DFT results

formula & symmetry & theory & result \\
\hline
sudovikovite (platinum diselenide) & - & r2SCAN+rVV10 & square root of the per-axis mean-square displacement (MSD) of Pt at 298 K 0.073 Å; square root of the per-axis mean-square displacement (MSD) of Se at 298 K 0.080 Å \\
Sc5Si3 & #193 & DFT (r2SCAN) & square root of the per-axis mean-square displacement (MSD) of Sc at 298 K 0.080 Å; square root of the per-axis mean-square displacement (MSD) of Si at 298 K 0.083 Å \\
PbPo & Fm-3m & r2SCAN+rVV10 & square root of the per-axis mean-square displacement (MSD) of Pb at 298 K 0.154 Å; square root of the per-axis mean-square displacement (MSD) of Po at 298 K 0.116 Å \\
YPt2Si2 & #129 & DFT (r2SCAN) & square root of the per-axis mean-square displacement (MSD) of Y at 298 K 0.078 Å; square root of the per-axis mean-square displacement (MSD) of Pt at 298 K 0.078 Å; square root of the per-axis mean-square displacement (MSD) of Si at 298 K 0.078 Å \\